Calculated properties

r²SCAN+U gives VO2 [Pca21] a magnetic Curie temperature of 247 K, a mean-field ordering temperature of 323 K, a paramagnetic Curie temperature θp of 323 K, a magnon bandwidth of 277 meV, a spin-wave exchange stiffness D of 331 meV Å² and an exchange stiffness constant of 4.5 pJ/m. Experimentally, VO2 (rutile, P42/mnm) has a Curie-Weiss temperature of -720 K (magnetic susceptibility).